First-principles data

[MACE-MPA-0 (machine-learned potential)] RuPt (P4/mmm), +3.6% [100]/[001] shear strain: min. optical phonon freq. at Γ (imag. as negative) = 125.2 cm⁻¹